Computed values

AlInO$_3$ in P6$_3$/mmc, ion: O, by: vacancy, directions: 3 by r²SCAN (on a learned potential's structures, which DFT didn't relax again where its forces were small, with any size correction from that potential's own relaxations) (remark: here with no correction for the supercell's size) => 3D O vacancy migration barrier 1.69 eV